Calculated properties

- ordered In0.25Ga0.75N in #156, point defect N_In: r2SCAN with HSE06 band edges unpaired electrons (charge +2) 0.00, unpaired electrons (charge +1) 1, unpaired electrons (charge 0) 0.00
- Ag1 Ca1 S3 Y1 in #63: DFT-r2SCAN distance to the next valence band 0.06 eV
- As2 O8 Sr1 Ti1 in #147: DFT-r2SCAN electrons per atom (filled shells, Ti 3d) 1.9, band centre from the valence band top (filled shells, Ti 3d) -3.82 eV, electrons per atom (filled shells, As 4s) 0.5, band centre from the valence band top (filled shells, As 4s) -8.45 eV, electrons per atom (filled shells, As 4p) 1.1, band centre from the valence band top (filled shells, As 4p) -4.72 eV
- La2 Mg3 Ni2 Zn1 in #8: DFT-r2SCAN (remark: metallic, and in good metals electrons carry most of the heat) bulk over shear modulus 2.82, longitudinal sound speed 4.05 km/s, transverse sound speed 1.99 km/s, mean sound speed 2.23 km/s, Debye temperature 241 K, minimum lattice thermal conductivity 0.58 W/(m K)
- (Y0.896In0.104)2O3 in #206, disordered solid solution: DFT-HSE06 calculated band gap 4.98 eV
- Li1 O7 P2 V1 in #4: r2SCAN+U shifted to the HSE06 gap refractive index at long wavelengths 1.66, electronic permittivity 2.75, refractive index at 589 nm 1.68, birefringence at long wavelengths 0.040, birefringence at 589 nm 0.047, Abbe number 38
- Li1 Te2 Ti1 in #164: MACE-MPA-0 (machine-learned potential) lowest optical phonon at the zone centre (negative if imaginary) 94.31 cm⁻¹
- O6 Pd1 Pt2 Sr1 in #65, positive charge carriers (holes): HSE06 with spin–orbit coupling Seebeck coefficient at 300 K (doping 1e+18 per cm³) 698 μV/K, Seebeck coefficient at 300 K (doping 1e+19 per cm³) 500 μV/K, Seebeck coefficient at 300 K (doping 1e+20 per cm³) 303 μV/K, Seebeck coefficient at 300 K (doping 1e+21 per cm³) 114 μV/K
- anti-ThCr2Si2-type Er2BiO2 in I4/mmm: DFT-r2SCAN absorption of a small sphere in water (400 to 700 nm) 29 μm²/μm³, absorption of a small sphere in water (700 to 1350 nm) 2.3 μm²/μm³
- Ag3 Gd3 Ge2 Si1 in #189: DFT-r2SCAN mean Bader charge (Gd) 1.53 e, mean Bader charge (Ag) -0.43 e, mean Bader charge (Ge) -1.29 e, mean Bader charge (Si) -0.73 e
- K2 S1 Se3 Sr1 Zn2 in #1, P1 chemical order, 44% hetero-pairs: r2SCANh (remark: doubtful: it includes the strain energy of another functional's geometry) energy relative to the Cm order -5.648 meV/atom
- tetragonal AlInP2(112) [zincblende (110)] grown on tetragonal Ga2AsP(100) [zincblende (110)], fit 3: DFT-HSE06 (remark: not checked against measurements) valence offset (film less substrate) -0.39 eV, conduction offset (film less substrate) 0.03 eV
- Fe1 O4 P1 in #2: r2SCAN+U net moment 0.00 μB/atom
- Co2 Nb1 Ta2 W1 in #42: DFT-r2SCAN mean Bader basin volume (Ta) 15.3 Å³, mean Bader basin volume (Nb) 14.1 Å³, mean Bader basin volume (W) 18.3 Å³, mean Bader basin volume (Co) 13.4 Å³
- SnS monolayer supported on Sc(10-10): r2SCAN+rVV10 (remark: the sheet didn't stay whole) unrelaxed work of separation 4.40 J/m², work function of the contact 3.65 eV, change of vacuum level on adding the sheet 0.366 eV
- O11 U1 W3 in #51: r2SCAN+U states at the Fermi level 0.075 per eV per atom
- high-temperature Ba3Y(BO3)3: DFT-r2SCAN shear modulus 37.9 GPa, Young's modulus 97.5 GPa, Poisson ratio 0.29, density 4.88 g/cm³, hydrostatic bulk modulus 75.8 GPa, universal anisotropy index 0.33
- rhombohedral BiAlO3 in #161, point defect H_i, in the growth environment that most promotes this defect: r2SCAN with HSE06 band edges formation energy with Fermi level at valence band top (charge +1) -1.10 eV, formation energy with Fermi level at valence band top (charge -1) 6.55 eV
- Ge1 Lu2 O5 in #62: DFT-HSE06 calculated least direct gap 5.55 eV, calculated band gap with spin-orbit coupling 5.20 eV
- Mg2Zn3O5 in R3m: OFR2 mean electron mass 0.23 m_e
- InGaAs (In fraction 0.1875)/AlAs heterostructure on a (001) GaAs substrate: HSE06 with spin–orbit coupling electron barrier from the first layer into the second 0.275 eV, hole barrier from the first layer into the second 0.662 eV, calculated first layer's gap 1.035 eV, calculated second layer's gap 1.971 eV
- Ba3 Bi2 S7 in #12: r2SCAN+rVV10 distance to the next valence band 0.00 eV
- Ge2 Nd1 Ni1 in #63: DFT-r2SCAN shear modulus 54.4 GPa, Young's modulus 139 GPa, Poisson ratio 0.28, density 7.80 g/cm³, hydrostatic bulk modulus 105 GPa, universal anisotropy index 0.20
- In4SnBi4 in I4/m: r2SCAN+rVV10 density 9.09 g/cm³, energy above competing phases 131 meV/atom, cohesive energy 2.60 eV/atom, states at Fermi level 0.56 per eV per atom